Computed values

Ni4Ir3Zn in C2/m was studied in r2SCAN, where its E_hull equals 49 meV per atom, its atomisation energy per atom equals 5.21 eV per atom, its total density of states (TDOS) at EF equals 0.88 per eV per atom, its bare electronic specific heat coefficient γ equals 16.64 mJ/(mol K²), its mass density equals 14.63 g/cc and its formation energy E_f calculated with spin–orbit coupling (SOC) equals -0.039 eV per atom.
PdCo3B2 in Fmm2 was studied in PBEsol+DMFT, where its Sommerfeld coefficient γ equals 36.000 mJ/(mol K²).
Within r2SCAN, Hf4AlC2P in P-6m2 is found to have an E_hull of 62 meV per atom, an atomisation energy per atom of 6.94 eV per atom, a total density of states (TDOS) at EF of 0.37 per eV per atom, a bare electronic specific heat coefficient γ of 6.96 mJ/(mol K²), a mass density of 10.4 g/cc and a formation energy E_f calculated with spin–orbit coupling (SOC) of -0.984 eV per atom.
Within r2SCAN, La4PtAl in P2_1/m is found to have an E_hull of 78 meV per atom, an atomisation energy per atom of 4.72 eV per atom, a total density of states (TDOS) at EF of 0.99 per eV per atom, a bare electronic specific heat coefficient γ of 13.98 mJ/(mol K²), a mass density of 7.27 g/cc and a formation energy E_f calculated with spin–orbit coupling (SOC) of -0.544 eV per atom.
BaIn11 in I4_1/amd was studied in r2SCAN, where its atomisation energy per atom equals 2.53 eV per atom, its total density of states (TDOS) at EF equals 0.44 per eV per atom, its bare electronic specific heat coefficient γ equals 12.4 mJ/(mol K²) and its mass density equals 6.78 g/cc.
La2PdPtGa2N2 in P-4m2 (1 + 1 superlattice) was studied in PBEsol+DMFT, where its Sommerfeld coefficient γ equals 5.088 mJ/(mol K²).
Mg2RhAg2 in Cmmm was studied in r2SCAN, where its E_hull equals 74 meV per atom, its atomisation energy per atom equals 3.16 eV per atom, its total density of states (TDOS) at EF equals 0.26 per eV per atom, its bare electronic specific heat coefficient γ equals 3.05 mJ/(mol K²) and its mass density equals 7.11 g/cc.
Within PBEsol+DMFT, TaNi2Te2 in Pnma is found to have a Sommerfeld coefficient γ of 6.590 mJ/(mol K²).
Within PBEsol+DMFT, HfZrTiN2 in Cm is found to have a Sommerfeld coefficient γ of 5.200 mJ/(mol K²).
Within r2SCAN, MnAsSe in P2_1/c is found to have an E_hull of 175 meV per atom, an atomisation energy per atom of 3.33 eV per atom, a total density of states (TDOS) at EF of 0.23 per eV per atom, a bare electronic specific heat coefficient γ of 1.62 mJ/(mol K²) and a mass density of 5.51 g/cc.
Within r²SCAN, quasi-harmonic to first order, at constant pressure, with the electrons' part, if any, TiNiIr2 in P4/mmm is found to have a Cp(300 K) from r2SCAN of 96.0 J/(mol K).
CaLa5Mg4 in P4/mmm was studied in r2SCAN, where its E_hull equals 16 meV per atom, its atomisation energy per atom equals 2.94 eV per atom, its total density of states (TDOS) at EF equals 0.84 per eV per atom, its bare electronic specific heat coefficient γ equals 19.8 mJ/(mol K²) and its mass density equals 4.13 g/cc.
Within r2SCAN, TiNb2C3 in C2/m is found to have an E_hull of 0.0 meV per atom, an atomisation energy per atom of 7.51 eV per atom, a total density of states (TDOS) at EF of 0.31 per eV per atom, a bare electronic specific heat coefficient γ of 4.38 mJ/(mol K²) and a mass density of 6.85 g/cc.
Au5GeBi2 in Cm was studied in r2SCAN, where its E_hull equals 64 meV per atom, its atomisation energy per atom equals 3.14 eV per atom, its total density of states (TDOS) at EF equals 0.31 per eV per atom, its bare electronic specific heat coefficient γ equals 5.92 mJ/(mol K²), its mass density equals 14.36 g/cc and its formation energy E_f calculated with spin–orbit coupling (SOC) equals 0.088 eV per atom.
Within r²SCAN+DMFT at 600 K with a fixed double counting, ScNi5 in F-43m (double counting: fixed, bands: r2scan, kelvin: 600) is found to have a DMFT magnetic-ion character of the band-edge states (lesser of the two edge values, 0 if there is no gap or a broad band defines it) of 0.00 % and an electronic heat capacity coefficient by DMFT of 29.22 mJ/(mol K²).
Na2ReO3 in P6_3/mcm was studied in r2SCAN, where its vib. entropy (50 K) equals 10.2 J/(mol K), its vib. entropy (100 K) equals 37.2 J/(mol K), its vib. entropy (200 K) equals 94.2 J/(mol K), its vib. entropy (298 K) equals 139.2 J/(mol K), its vib. entropy (600 K) equals 231.0 J/(mol K) and its vib. entropy (1000 K) equals 304.2 J/(mol K).
Nb2CrFe3 in P6_3/mmc (+2.4% uniaxial strain along [0001]) was studied in PBEsol+DMFT, where its Sommerfeld coefficient γ equals 39.198 mJ/(mol K²).
Within r²SCAN+U, NiV11O18 in P1 is found to have an E_hull of 15 meV per atom, a total density of states (TDOS) at EF of 0.23 per eV per atom, a bare electronic specific heat coefficient γ of 16.5 mJ/(mol K²) and a mass density of 4.98 g/cc.
TaNbIrAl3 in P63mc was studied in PBEsol+DMFT, where its Sommerfeld coefficient γ equals 9.528 mJ/(mol K²).
Within r2SCAN, SrLaS2F in P4/nmm is found to have an isochoric heat capacity CV at T = 50 K of 36.0 J/(mol K), an isochoric heat capacity CV at T = 100 K of 76.5 J/(mol K), an isochoric heat capacity CV at T = 200 K of 107.5 J/(mol K), an isochoric heat capacity CV at T = 298 K of 116.5 J/(mol K), an isochoric heat capacity CV at T = 600 K of 122.5 J/(mol K) and an isochoric heat capacity CV at T = 1000 K of 124.0 J/(mol K).
Within r2SCAN, Hf2Ni3As3 in Pnma is found to have an E_hull of 0.0 meV per atom, an atomisation energy per atom of 5.17 eV per atom, a total density of states (TDOS) at EF of 0.47 per eV per atom, a bare electronic specific heat coefficient γ of 8.96 mJ/(mol K²), a mass density of 10.41 g/cc and a formation energy E_f calculated with spin–orbit coupling (SOC) of -0.757 eV per atom.
SrLaAgAu in Amm2 was studied in r2SCAN, where its E_hull equals 47 meV per atom, its atomisation energy per atom equals 3.55 eV per atom, its total density of states (TDOS) at EF equals 0.74 per eV per atom, its bare electronic specific heat coefficient γ equals 7.00 mJ/(mol K²), its mass density equals 7.60 g/cc and its formation energy E_f calculated with spin–orbit coupling (SOC) equals -0.558 eV per atom.
Within r2SCAN, La4Ag2AuGa in R-3m is found to have an E_hull of 25 meV per atom, an atomisation energy per atom of 3.97 eV per atom, a total density of states (TDOS) at EF of 0.80 per eV per atom, a bare electronic specific heat coefficient γ of 15.12 mJ/(mol K²), a mass density of 7.90 g/cc and a formation energy E_f calculated with spin–orbit coupling (SOC) of -0.516 eV per atom.
Within r²SCAN+U, Ba5Ti4TaO15 in Cmmm is found to have an E_hull of 3 meV per atom, a total density of states (TDOS) at EF of 0.09 per eV per atom, a bare electronic specific heat coefficient γ of 5.5 mJ/(mol K²), a mass density of 6.60 g/cc and a formation energy E_f calculated with spin–orbit coupling (SOC) of -3.401 eV per atom.
TcBe22 in Fd-3m was studied in r2SCAN, where its vib. entropy (50 K) equals 2 J/(mol K), its vib. entropy (100 K) equals 21 J/(mol K), its vib. entropy (200 K) equals 115 J/(mol K), its vib. entropy (298 K) equals 237 J/(mol K), its vib. entropy (600 K) equals 547 J/(mol K) and its vib. entropy (1000 K) equals 819 J/(mol K).
NaSbCl2F4 in P4_2/m was studied in r2SCAN, where its vib. entropy (50 K) equals 47.2 J/(mol K), its vib. entropy (100 K) equals 100.8 J/(mol K), its vib. entropy (200 K) equals 188.8 J/(mol K), its vib. entropy (298 K) equals 253.6 J/(mol K), its vib. entropy (600 K) equals 381.6 J/(mol K) and its vib. entropy (1000 K) equals 480.8 J/(mol K).
Within PET-MAD, harmonic, on a structure that the potential relaxed and DFT didn't, Y3CuO5 in P2_1/m is found to have an edge ratio ν_high/ν_low of the lowest-lying vibrational band gap predicted by an ML potential (1 for a gapless spectrum) of 1, a MLIP zero-point energy E_ZPE of 57.4 meV per atom and a harmonic lattice entropy at 298 K from ML force field phonons of 204.3 J/(mol K).
chalcopyrite MgGeP2 was studied in r2SCAN, where its average linear thermal expansion coefficient at 300 K equals 4.075 10⁻⁶/K, its Gruneisen gamma at 300 K equals 0.536, its constant-pressure heat capacity at 300 K equals 86.76 J/(mol K) and its 298.15 K entropy equals 100.52 J/(mol K).
Within r2SCAN, Au2Bi in which Pd and Zn respectively replace 2 of 16 Au and 3 of 8 Bi atoms (remark: it fails the test of stability) is found to have a relative formation volume of -4.47 %, a ΔHf of -0.0380 eV/atom and an energy above the convex hull of competing phases of 0.0882 eV/atom.
TlCuTiS3 in Cmc21 was studied in r²SCAN+rVV10, harmonic, where its ω_upper/ω_lower of the lowest phonon gap (r2SCAN, 1 if none) equals 1, its r2SCAN zero-point vibrational energy equals 35.0 meV per atom and its vibrational entropy S_vib at 298 K (r2SCAN) equals 207.6 J/(mol K).
lithium niobite (LiNbO2) was studied in r2SCAN, where its vib. entropy (50 K) equals 1.2 J/(mol K), its vib. entropy (100 K) equals 7.2 J/(mol K), its vib. entropy (200 K) equals 32.0 J/(mol K), its vib. entropy (298 K) equals 58.0 J/(mol K), its vib. entropy (600 K) equals 117.2 J/(mol K) and its vib. entropy (1000 K) equals 165.6 J/(mol K).
Ti2Pt2AlSb in I-42d was studied in r2SCAN, where its isochoric heat capacity CV at T = 50 K equals 33.6 J/(mol K), its isochoric heat capacity CV at T = 100 K equals 82.8 J/(mol K), its isochoric heat capacity CV at T = 200 K equals 124.8 J/(mol K), its isochoric heat capacity CV at T = 298 K equals 137.4 J/(mol K), its isochoric heat capacity CV at T = 600 K equals 146.4 J/(mol K) and its isochoric heat capacity CV at T = 1000 K equals 148.8 J/(mol K).